DFT results

K3Sb2 in C2/c / PET-OMAD-S (machine-learned potential) / heat of formation: -0.40 eV atom⁻¹
orthorhombic (H3O)NO3 in No. 33 / r²SCAN+rVV10 / H–O nearest-neighbor distance: 1.02 Å / N–O nearest-neighbor distance: 1.25 Å
Y3Rh2Ga in P4/mmm / r2SCAN meta-GGA / unscreened intraband plasma energy: 4.33 eV / minimum unscreened ħω_p over polarizations: 4.08 eV / lowest plasmon energy: 12.51 eV / plasmonic quality factor −ε1/ε2 at 633 nm: 0.29 / solar energy absorption of an opaque layer: 42 % / visible light transmittance of a 10 nm film: 35 %
(301)-oriented tetragonal Co4Pt5 surface in No. 139, top layer Co4Pt5, then Co4Pt5 / r2SCAN meta-GGA / m_loc of the uppermost Pt sites: 0.33 μB / m_loc of the uppermost Co sites: 2.23 μB